Calculated properties

Calculations on trigonal Cd3 O5 Ti1 (P3m1) with HSE06 yield an atomic volume of 13 Å³/atom.
With r2SCAN+rVV10, we obtain for ZrRhPb (P-62m) an atomic volume of 20 Å³/atom.